Calculated properties

amorphous H50Si32N18 at 1.859 g/cm³ by r²SCAN+rVV10 (remark: a learned potential made the glass; this method failed its lab check; its conductivities tend to be low) → κAF at 100 K 0.269 W/mK, κAF at 150 K 0.353 W/mK, κAF at 200 K 0.415 W/mK, κAF at 250 K 0.463 W/mK, κAF at 400 K 0.562 W/mK, κAF at 500 K 0.601 W/mK
amorphous La oxynitride with 21% N by r²SCAN+rVV10 (remark: a learned potential made the glass; this method failed its lab check; its conductivities tend to be low) → κAF at 100 K 0.429 W/mK, κAF at 150 K 0.541 W/mK, κAF at 200 K 0.608 W/mK, κAF at 250 K 0.650 W/mK, κAF at 400 K 0.708 W/mK, κAF at 500 K 0.723 W/mK
amorphous Te0.45Ge0.4Se0.15 by r²SCAN+rVV10 (remark: a learned potential made the glass; this method failed its lab check; its conductivities tend to be low) → κAF at 100 K 0.138 W/mK, κAF at 150 K 0.144 W/mK, κAF at 200 K 0.146 W/mK, κAF at 250 K 0.148 W/mK, κAF at 400 K 0.149 W/mK, κAF at 500 K 0.149 W/mK
amorphous Ge22Sb22Se24Te32 by r²SCAN+rVV10 (remark: a learned potential made the glass; this method failed its lab check; its conductivities tend to be low) → κAF at 600 K 0.150 W/mK
amorphous Zr0.7Y0.21Hf0.09O1.9 by r²SCAN+rVV10 (remark: a learned potential made the glass; this method failed its lab check; its conductivities tend to be low) → κAF at 600 K 1.13 W/mK
amorphous S0.5Te0.44Ge0.06 by r²SCAN+rVV10 (remark: a learned potential made the glass; this method failed its lab check; its conductivities tend to be low) → κAF at 100 K 0.128 W/mK, κAF at 150 K 0.135 W/mK, κAF at 200 K 0.137 W/mK, κAF at 250 K 0.139 W/mK, κAF at 400 K 0.140 W/mK, κAF at 500 K 0.141 W/mK
amorphous silicon aluminum oxynitride (Si0.93Al0.07O1.087N0.585) by r²SCAN+rVV10 (remark: a learned potential made the glass; this method failed its lab check; its conductivities tend to be low) → κAF at 100 K 0.443 W/mK, κAF at 150 K 0.668 W/mK, κAF at 200 K 0.833 W/mK, κAF at 250 K 0.956 W/mK, κAF at 400 K 1.18 W/mK, κAF at 500 K 1.26 W/mK
amorphous hafnium scandium oxynitride (Hf0.91Sc0.09O1.212N0.495) by r²SCAN+rVV10 (remark: a learned potential made the glass; this method failed its lab check; its conductivities tend to be low) → κAF at 600 K 0.980 W/mK
amorphous La0.72Sr0.28O1.36 by r²SCAN+rVV10 (remark: a learned potential made the glass; this method failed its lab check; its conductivities tend to be low) → κAF at 600 K 0.752 W/mK
amorphous Zr0.28Hf0.27La0.23Ti0.22O1.89 by r²SCAN+rVV10 (remark: a learned potential made the glass; this method failed its lab check; its conductivities tend to be low) → κAF at 600 K 1.00 W/mK
amorphous Si-B-C (18 at.% B and 5 at.% C, balance Si, mass density 2.479 g cm⁻³) by r²SCAN+rVV10 (remark: a learned potential made the glass; this method failed its lab check; its conductivities tend to be low) → κAF at 100 K 0.435 W/mK, κAF at 150 K 0.583 W/mK, κAF at 200 K 0.669 W/mK, κAF at 250 K 0.721 W/mK, κAF at 400 K 0.790 W/mK, κAF at 500 K 0.809 W/mK
amorphous hafnium aluminum oxynitride (Hf0.85Al0.15O1.573N0.235) by r²SCAN+rVV10 (remark: a learned potential made the glass; this method failed its lab check; its conductivities tend to be low) → κAF at 600 K 0.964 W/mK
amorphous Ge0.43Te0.38Si0.19 by r²SCAN+rVV10 (remark: a learned potential made the glass; this method failed its lab check; its conductivities tend to be low) → κAF at 600 K 0.178 W/mK
amorphous Al0.76Ti0.24O1.62 by r²SCAN+rVV10 (remark: a learned potential made the glass; this method failed its lab check; its conductivities tend to be low) → κAF at 100 K 0.547 W/mK, κAF at 150 K 0.865 W/mK, κAF at 200 K 1.11 W/mK, κAF at 250 K 1.29 W/mK, κAF at 400 K 1.60 W/mK, κAF at 500 K 1.70 W/mK
amorphous Y39Hf31Zr30 oxynitride with 29% N by r²SCAN+rVV10 (remark: a learned potential made the glass; this method failed its lab check; its conductivities tend to be low) → κAF at 100 K 0.445 W/mK, κAF at 150 K 0.611 W/mK, κAF at 200 K 0.729 W/mK, κAF at 250 K 0.812 W/mK, κAF at 400 K 0.939 W/mK, κAF at 500 K 0.977 W/mK
amorphous Se0.55Ge0.25Sb0.2 by r²SCAN+rVV10 (remark: a learned potential made the glass; this method failed its lab check; its conductivities tend to be low) → κAF at 600 K 0.158 W/mK
amorphous Sn0.43Ga0.37Al0.13Zn0.07O1.68 by r²SCAN+rVV10 (remark: a learned potential made the glass; this method failed its lab check; its conductivities tend to be low) → κAF at 100 K 0.435 W/mK, κAF at 150 K 0.588 W/mK, κAF at 200 K 0.694 W/mK, κAF at 250 K 0.769 W/mK, κAF at 400 K 0.888 W/mK, κAF at 500 K 0.925 W/mK